{"formula": "EuPtTiTe5", "sg": "Pm", "xc": "DFT-r2SCAN", "unit cell volume (80 atoms) [Å³]": 2551, "volume per atom [Å³]": 31.89}
{"formula": "Sc16RuGa6Al9", "sg": "Fm-3m", "xc": "DFT-r2SCAN", "unit cell volume [Å³]": 2399, "number of atoms in the cell": 128}
{"formula": "lanthanum fluorocarbonate", "sg": "P-62m", "xc": "DFT-r2SCAN", "unit cell volume (Z = 3) [Å³]": 224.3}
{"formula": "TaAuGa2", "sg": "P4/mmm", "xc": "TM", "unit cell volume [Å³]": 63.81, "number of formula units Z": 1}